Simulation summary

K2GeSeTe [P2_1/m] / BEEF-vdW / unit-cell volume (Z = 2): 391.3 Å³
silver iodide [P-42_1m] / r²SCAN+rVV10 / unit-cell volume: 232.4 Å³ / number of formula units Z: 4